CsNaAc<sub>2</sub>O<sub>4</sub> (cesium sodium actinium oxide) (space group P-6m2, no. 187) by r2SCAN => formation energy -2.7 eV/atom
SrCa<sub>2</sub>P<sub>2</sub> (strontium calcium phosphide) (space group P-3m1, no. 164) by HSEsol => theoretical smallest direct band-gap energy E<sub>g</sub>,dir 2.67 eV, crystal density 2.74 g/cm³
Sn2GeSi (space group P-4m2), +3.6% biaxial strain in the (001) plane by PBEsol => theoretical energy gap 0.0 eV
Li<sub>5</sub>Pd<sub>4</sub> intermetallic (space group P-3m1, no. 164) by r2SCAN, from the Fermi surface => average plasma frequency 5.15 eV
Sr<sub>5</sub>Cu<sub>2</sub>F<sub>12</sub> (strontium copper fluoride) (space group P4/mmm, no. 123) by r2SCAN+rVV10 => average volume per atom 16 Å3/atom
P impurity in Al<sub>8</sub>Ga<sub>28</sub>N<sub>36</sub> by VASP (PBE+U) => defect level above the VBM 0.1099 eV, nonradiative hole capture barrier 0.0135 eV, log10(h⁺ capture coeff.) -6.67 cm³/s, PL energy 3.43 eV
Th<sub>2</sub>Pt<sub>3</sub>Si (thorium platinum silicide) (space group P-1, no. 2), pair: Pt Si by PET-MAD, in a cluster expansion on structures that the potential relaxed and DFT didn't => ordering energy ΔE<sub>ord</sub> (CE trained on ML potential energies) 63 meV atom⁻¹
NiCuAl<sub>2</sub> intermetallic (space group P4/mmm, no. 123) by PBEsol => formation energy -0.5 eV/atom
In<sub>2</sub>AlAs<sub>3</sub> (indium aluminum arsenide) (space group Imm2, no. 44) by PBEsol => average volume per atom 26 Å3/atom
Rb3Pt2Ag (space group Ibam) by HSE06 => theoretical smallest direct band-gap energy E<sub>g</sub>,dir 1.63 eV
CsIO<sub>2</sub> (space group Amm2, no. 38) by r2SCAN+rVV10 => crystal density 5.15 g/cm³, decomposition energy ΔE<sub>d</sub> (compound minus competing phases) 264 meV atom⁻¹, cohesive energy per atom 2.93 eV/atom
ICl3 (space group P-1) by r2SCAN+rVV10 => conduction-band effective mass 1.07 m0